HSE06 hybrid DFT predicts that monoclinic HgNp2Br8 (mercury neptunium bromide) (space group C2/m) has a theoretical band gap of 0.86 eV. r2SCAN with spin–orbit coupling gives holes in GaTaO4 (space group C2/m) a highest power factor over relaxation time (300 K) of 19 ×10¹⁰ W/(m K² s), a highest power factor over relaxation time (600 K) of 31 ×10¹⁰ W/(m K² s) and a highest power factor over relaxation time (900 K) of 37 ×10¹⁰ W/(m K² s).